{"formula": "HgCN2", "sg": "C2/m", "xc": "r²SCAN", "cell volume V (Z = 2) [Å³]": 113.6}
{"formula": "NiPd3Fe4", "sg": "I4/mmm", "xc": "EAM (force field)", "cell volume V [Å³]": 207.0, "number of formula units Z": 2, "volume per atom [Å³]": 12.94}
{"formula": "ZnPtIrZr", "sg": "I-4m2", "xc": "HSE06", "cell volume V [Å³]": 126.7, "number of formula units Z": 2}
{"formula": "ZrHf12N7", "sg": "R-3", "xc": "r²SCAN", "cell volume V (hexagonal axes, Z = 3) [Å³]": 907.8, "volume per atom [Å³]": 15.13}
{"formula": "CoP", "sg": "P6_3/mmc", "xc": "LDA", "cell volume V (4 atoms) [Å³]": 45.34}
{"formula": "Zn2GaSn", "sg": "Pmma", "xc": "MACE-MPA-0 (machine-learned potential)", "cell volume V (8 atoms) [Å³]": 157.2, "volume per atom [Å³]": 19.64}
{"formula": "AlGa3PAs3", "sg": "Cm", "xc": "AM05", "cell volume V [Å³]": 361.1, "number of atoms in the cell": 16}
{"formula": "RuPSe", "sg": "P2_1/c", "xc": "SevenNet-l3i5 (machine-learned potential)", "cell volume V [Å³]": 200.3, "number of atoms in the cell": 12}
{"formula": "SnTi2O5", "sg": "P2_1/m", "xc": "r²SCAN", "cell volume V [Å³]": 223.8, "number of formula units Z": 2, "volume per atom [Å³]": 13.99}
{"formula": "SiC", "sg": "Cmmm", "xc": "rev-vdW-DF2", "cell volume V [Å³]": 116.6, "number of atoms in the cell": 8}
{"formula": "KH3Se2O6", "sg": "Pbcn", "xc": "BEEF-vdW", "cell volume V [Å³]": 725.8, "number of formula units Z": 4}
{"formula": "WLuO4", "sg": "P2/c", "xc": "r²SCAN", "cell volume V [Å³]": 141.0, "number of formula units Z": 2}
{"formula": "TiO2", "sg": "P3221", "xc": "SevenNet-0+D3(BJ) (machine-learned potential)", "cell volume V (9 atoms) [Å³]": 151.6}
{"formula": "Rb2Sn2Po7", "sg": "P4/mbm", "xc": "r2SCAN+rVV10", "cell volume V (Z = 2) [Å³]": 935.2}
{"formula": "HgLiCsSe2", "sg": "I-4m2", "xc": "MS1", "cell volume V (10 atoms) [Å³]": 293.5}
{"formula": "Pr2Ni7P4", "sg": "Pmn21", "xc": "r²SCAN", "cell volume V [Å³]": 367.4, "number of atoms in the cell": 26, "volume per atom [Å³]": 14.13}